DFT results

formula; symmetry; system; theory; remark; result
monoclinic MgPbCdSnTe₄; P2/m; -; r²SCAN; -; lowest optical phonon frequency at Γ (imaginary shown as negative) 30.67 cm⁻¹
triclinic Cs₂Li₂SiO₄; P1̄; -; r²SCAN; -; "convex hull distance ΔE_hull 0.0 meV atom⁻¹; atomisation energy per atom 4.66 eV per atom; mass density 4.30 g/cc"
rhombohedral Mg₂Ni₃Al; R3̄m; -; r²SCAN; -; "Ni 3d projected DOS at the Fermi level (states/eV per Ni atom) 0.39; Al 3p projected DOS at the Fermi level (states/eV per Al atom) 0.24"
monoclinic SrGeOsO₆; C2; -; HSE; -; computed direct gap Eg^dir 1.85 eV
tetragonal Mg₂CoPtCu₄; I4/mmm; -; SevenNet-l3i5 (machine-learned potential); "not the ground state; without LO-TO splitting"; highest optical phonon frequency at Γ 338 cm⁻¹
monoclinic Mg₃PtGa; P2₁/c; -; r²SCAN; -; product of resistivity and electron mean free path along the least favourable axis 18.6 ×10⁻¹⁶ Ω m²
monoclinic Ag₂MnCr₂Se₆; C2/m; (131̄) facet, outermost layer AgSe₃, subsurface MnCr₂; r²SCAN; -; azimuthally averaged tensile surface stress 0.3 N/m
trigonal ordered CaI₁.₅Br₀.₅; P3̄m1; -; r²SCAN+rVV10; -; "convex hull distance ΔE_hull 7 meV atom⁻¹; atomisation energy per atom 3.67 eV per atom; mass density 3.87 g/cc; formation energy E_f calculated with spin–orbit coupling (SOC) -1.938 eV per atom"